[GFN1-xTB (tight binding)] W2NbS3Se3 (Cm): cell volume V = 309.7 Å³, number of atoms in the cell = 18
[MACE-MPA-0+D3(BJ) (machine-learned potential)] Pb3ZrTi2O9 (Cmmm): conventional cell volume (30 atoms) = 394.6 Å³
[DFT (r2SCAN)] sillenite PbBi₁₂O₂₀: unit cell volume = 1090 Å³, number of formula units Z = 2, volume per atom = 16.52 Å³
[DFT (r2SCAN)] NbPt₁₂Al₃ (P4/mmm, #123): cell volume V = 239.5 Å³, number of formula units Z = 1
[DFT (PBEsol)] Pb3Ge5 (C222): cell volume V = 373.7 Å³, number of atoms in the cell = 16, volume per atom = 23.36 Å³
[DFT (PBEsol)] La2Fe2Al2C (C2/m): unit cell volume (14 atoms) = 253.7 Å³, volume per atom = 18.12 Å³
[DFT (PBEsol)] LuF3 (P63/m): cell volume V = 100.3 Å³, number of formula units Z = 2
[DFT (r2SCAN)] Ti₂NbN₃ (Pmmn, #59): unit cell volume = 119.3 Å³, number of formula units Z = 2
[DFT (r2SCAN)] RhIrGe₂ (Pmn2₁, #31): volume of the conventional unit cell (Z = 2) = 123.0 Å³, volume per atom = 15.38 Å³
[vdW-DF2] Mn₂Fe₅Pt (P4mm, #99): unit cell volume (8 atoms) = 103.4 Å³
[DFT (PBE)] L21 VMn₂Al (remark: doubtful): unit cell volume = 196.3 Å³, number of atoms in the cell = 16
[DFT (r2SCAN)] Ag6GeO4(SO4) (I41/amd): unit cell volume (64 atoms) = 891.5 Å³